Computed values

According to PET-OMAD-S (machine-learned potential), La3Bi2Te [Immm, orthorhombic] has a unit cell volume of 418.0 Å³ and a number of formula units Z of 2. According to hybrid DFT (HSE06), Ba2PdS [Fd-3m, cubic] has a unit cell volume (Z = 16) of 2180 Å³.